First-principles data

Na-Pt-Ga compound Na2Pt3Ga in R-3m, #166 by r2SCAN meta-GGA -> R at λ = 450 nm 52 %, R at λ = 550 nm 55 %, R at λ = 633 nm 58 %, R at λ = 650 nm 59 %
KPd2Pb in Pmmn, (001) surface by r2SCAN meta-GGA -> workfunction 2.3 eV
indium selenide (In2Se) in P6_3/mmc, #194 by r2SCAN meta-GGA (remark: doubtful: it includes the strain energy of another functional's geometry) -> ΔE relative to Pnnm -45.06 meV per atom
potassium yttrium neptunium sulfide (K3Y3NpS8) in R-3m, #166 by r2SCAN+rVV10 -> first-neighbor distance r(Np–S) 2.71 Å, first-neighbor distance r(Y–S) 2.75 Å, first-neighbor distance r(K–S) 3.18 Å
Ag2MnSnS4 in I-42m by r2SCAN meta-GGA -> 5p-projected electron count per Sn site in the occupied bands 1.9, 3p-projected electron count per S site in the occupied bands 4.9, sulfur 3p band centre (filled states only, valence band top at zero) -3.16 eV
AlBN2 in Pm, #6, -0.75% biaxial strain in the (100) plane by PBEsol on HSE06 bands with spin–orbit coupling -> mean mobility of electrons over crystal directions at room temperature 152.1 cm²/(V s), average electron mobility μ_e parallel to the strain plane at room temperature 181.0 cm²/(V s)
ZrCuGeSi in P4/nmm, #129 by HSE06 hybrid DFT (remark: without LO-TO splitting) -> highest optical phonon frequency at Γ 346 cm⁻¹
silver titanium sulfide (Ag2TiS3) in P3, #143, chlorine incorporated on the sulfur sublattice (ClS) by r2SCAN+rVV10, against HSE06's band edges -> dopant donor ionization energy E_C − E_D 0.18 eV, depth of the deepest CTL from the closest band edge 0.18 eV